First-principles data

Calculations on ZrCeBa₃S₆ (R3̄c) (temperature: 600 K) with r²SCAN+rVV10 yield an a-axis lattice thermal conductivity of 0.87 W/m-K, a κph ∥ b of 0.87 W/m-K and a κph ∥ c of 1.4 W/m-K.
Calculations on rock salt RbCl with r²SCAN+rVV10 and r²SCAN yield a Fröhlich coupling constant α for electrons of 3.55, an electron polaron stabilization energy of 83 meV, an electron polaron mass of 0.93 mₑ, a Fröhlich electron-phonon coupling parameter for holes of 9.49 and an average LO phonon energy of 22 meV.
Calculations on InMg₂Sc (Amm2) with DFT-r2SCAN yield a ρλ product along the least favorable axis of 22.0 ×10⁻¹⁶ Ω m².
With r²SCAN+rVV10 with HSE06 band edges, we obtain for Sn on In's site in InBr3 (R-3) a number of unpaired electrons in the +1 charge state of 0.00, a number of unpaired electrons in the 0 charge state of 1 and a number of unpaired electrons in the -1 charge state of 0.00.
With r²SCAN+rVV10, we obtain for AuS (C2/m) (temperature: 600 K) a cubic-to-harmonic force ratio in percent at classical thermal displacements of 25, a percentage of the inverse lifetime of heat-carrying phonons due to four-phonon collisions of 20 and an off-diagonal contribution to lattice thermal conductivity in percent of 1.
Calculations on SrB₅O₇F₃ (Cmc2₁) with r²SCAN shifted to the HSE06 gap yield a refractive index in the long-wavelength limit of 1.51, a high-frequency relative permittivity of 2.29, a refractive index n (λ = 589 nm) of 1.52, a long-wavelength birefringence of 0.059, a birefringence at 589 nm of 0.060 and a νd of 100.
Calculations on Al₂NiMo (Fm3̄m) with AM05 yield a lowest Γ-point phonon frequency excluding acoustic modes (imaginary reported as negative) of 186.9 cm⁻¹.
Calculations on Zn₄TiZr (F4̄3m) with DFT-r2SCAN yield a magnetization of 0.31 T and a spin polarisation at the Fermi level of 21 %.
Calculations on PdRhLa₂P₂ (P6̄m2) with DFT-r2SCAN yield an average interband ε₂ between 800 and 2500 nm of 21.
Calculations on the F–Sn complex (Fᵢ–Sn_In) in cubic In₂O₃ with DFT-HSE06 (remark: Sn_In–F_i(+1) is lower with its parts further apart; F_i can rearrange into a lower defect) yield a pairing energy for Sn_In⁺¹ + Fᵢ⁰ -> (Sn_In-Fᵢ)⁺¹ (positive if bound) of -0.13 eV.
With DFT-r2SCAN, we obtain for BaYAu2Ge2 (P-3m1) an abs. cross section per particle volume (small sphere in water, 400–700 nm) of 20 μm²/μm³ and an abs. cross section per particle volume (small sphere in water, 700–1350 nm) of 5.7 μm²/μm³.
With DFT-HSE06, we obtain for Sc₅Te₄ (I4/m) a calculated bandgap of 0.00 eV.
With DFT-r2SCAN, we obtain for IrSr₂ (Fm3̄m) an elastic modulus c11 of 92.3 GPa, an elastic modulus c12 of 15.7 GPa and an elastic modulus c44 of 9.3 GPa.
Calculations on Fm-3m Al(110) on P21/c Pt5Se4(001) with r²SCAN+rVV10 yield a separation work of 1.68 J/m^2, a shortest distance across the interface of 2.37 Å and a contact potential difference Φ(Al) − Φ(Pt₅Se₄) of -1.16 eV.
With r²SCAN shifted to the HSE06 gap, we obtain for BaRbF₆ (Pm3̄) a direct-transition absorption onset at α = 10 × 10⁴ cm⁻¹ of 4.87 eV, a direct-transition absorption coefficient α(589 nm) of 0.00 per μm and an ideal solar cell efficiency for a 0.5 μm thick absorber with direct absorption only of 0.0 %.
Calculations on MnPdRuO6 (C2/c) with r²SCAN+U yield a B/G ratio of 2.03, a longitudinal acoustic velocity of 6.53 km s⁻¹, a vt of 3.56 km s⁻¹, an average sound speed v_avg of 3.97 km s⁻¹, a Debye temperature of 539 K and a minimum lattice thermal conductivity of 1.6 W/m-K.